Calculated properties

When n-type conduction in Rb3Sc(OH)6 in R-3c is calculated with HSE06 + spin-orbit coupling, the thermoelectric power (TEP) at room temperature with doping of 1e+18 per cubic centimetre is -406 μV K⁻¹, the thermoelectric power (TEP) at room temperature with doping of 1e+19 per cubic centimetre is -216 μV K⁻¹ and the thermoelectric power (TEP) at room temperature with doping of 1e+20 per cubic centimetre is -70 μV K⁻¹.

We ran r2SCAN meta-GGA on the neutral V_{Sc} defect in ScPdGe (scandium palladium germanide) in P-62m (Sc-rich limit) and found that its formation energy of the unrelaxed defect is 3.64 eV and its ΔM_tot is 0.0 μB.